Calculated properties

At the PET-OMat-S (machine-learned potential) level, the beryllium zinc cadmium telluride BeZn2CdTe4 [P-42m] shows a unit-cell volume of 234.2 Å³ and a number of atoms in the cell of 8.